First-principles data

P-type transport in Sr<sub>3</sub>SeS<sub>2</sub> (P-3m1, No. 164) was studied in HSE06 with spin–orbit coupling, where its highest power factor over relaxation time (300 K) equals 4.9 ×10¹⁰ W/(m K² s), its highest power factor over relaxation time (600 K) equals 13 ×10¹⁰ W/(m K² s) and its highest power factor over relaxation time (900 K) equals 24 ×10¹⁰ W/(m K² s).